First-principles data

Within HSE06 hybrid DFT, Li3FeV4O12 (No. 1) (temperature: 300) is found to have a share of the heat-carrying phonons' scattering that is by four-phonon collisions at 300 K by the Boltzmann equation in HSE06 of 16.1 % and a free path beyond which half of the heat is carried at 300 K by the Boltzmann equation in HSE06 of 16.9 nm.